Calculated properties

r2SCAN with HSE06 band edges gives TiGe2 on 4H-SiC(000-1) (remark: this method failed its lab check) an electron injection barrier of 0.79 eV and a hole injection barrier of 2.34 eV. r2SCAN+rVV10 with HSE06 band edges gives the tetragonal Nb3B2(100)/monoclinic Y2SiO5(10-1) interface, coincidence cell 2 (remark: this method failed a lab check: a barrier's change between two metals on one substrate) an electron injection barrier of 1.57 eV and a hole injection barrier of 4.99 eV.